## GeMoO4 (Cc)
DFT (r2SCAN) results
magnetic moment: 0.00 μB/formula unit

## Bi4Te5S (Cm)
vdW-DF-cx results
magnetic moment: 0.00 μB/formula unit

## tetragonal CrTe (chromium monotelluride) (I-4m2, tetragonal)
DFT (PBEsol) results
remark: not the ground state
magnetic moment: 0.00 μB/formula unit

## cubic PtZr3 (Pm-3n, cubic)
DFT (r2SCAN) results
magnetic moment: 0.00 μB/formula unit

## tetragonal CuNi5Fe2 (I4/mmm, tetragonal)
DFT (r2SCAN) results
magnetic moment: 9.69 μB/formula unit

## tetragonal AuCsBrCl2 (I4/mmm, tetragonal)
HSEsol results
magnetic moment: 0.00 μB/formula unit

## tetragonal SrTlF3 (P4/nmm, tetragonal)
DFT (r2SCAN) results
magnetic moment: 0.00 μB/formula unit

## monoclinic Cr3VMn2O8 (C2/m, monoclinic)
DFT (r2SCAN) results
remark: another spin order may be lower
magnetic moment: 0.99 μB/formula unit